{"compound": "Ba7In(BO3)6", "space_group": "R-3", "method": "r²SCAN", "remark": "metallic, and in good metals electrons carry most of the heat", "K/G": 2.34, "longitudinal wave speed cL [km/s]": 4.53, "S-wave velocity VS [km/s]": 2.36, "Debye sound velocity vD [km/s]": 2.64, "Debye temp. [K]": 318, "minimal lattice thermal conductivity (k_min) [W/m-K]": 0.84}
{"compound": "ordered MgS₀.₅Te₀.₅", "space_group": "I4̄2d", "system": "neutral native S interstitial, 32-site supercell, all Δμ = 0 relative to the elemental phases", "method": "r2SCAN+SOC", "remark": "doubtful: it includes the strain energy of another functional's geometry", "formation energy [eV]": 0.85}